Simulation summary

DFT-r2SCAN predicts that rhombohedral Na₃CaTa₄N₈ (R-3m, No. 166) has a volume of the conventional unit cell (hexagonal axes, Z = 3) of 569.6 Å³ and a volume per atom of 11.87 Å³.

PET-MAD-S 1.6 (machine-learned potential) predicts that rhombohedral Ga₂NP (R3m, No. 160) has a cell volume V (hexagonal axes) of 187.4 Å³, a number of formula units Z of 3 and a volume per atom of 15.61 Å³.

DFT-PBEsol gives orthorhombic perovskite lead(II) zirconate (Pbam, No. 55) a volume of the unit cell of 565.4 Å³ and a number of atoms in the cell of 40.

rev-vdW-DF2 gives Pt (Fm-3m) a cell volume (4 atoms) of 61.60 Å³.

r2SCAN+rVV10 predicts that tetragonal K₄Na₁₄Ba₉O₁₈ (P4mm, No. 99) has a volume of the unit cell of 775.4 Å³ and a number of atoms in the cell of 45.

DFT-r2SCAN predicts that ZrGa (Pnma) has a unit cell volume of 153.8 Å³ and a number of formula units Z of 4.

DFT-PBEsol predicts that monoclinic Na₂MoCl₂F₄ (C2/m, No. 12) has a cell volume of 336.3 Å³ and a number of formula units Z of 2.

DFT-r2SCAN predicts that tetragonal SrSb₂Te₄ (I4/mmm, No. 139) has a unit-cell volume (14 atoms) of 484.1 Å³.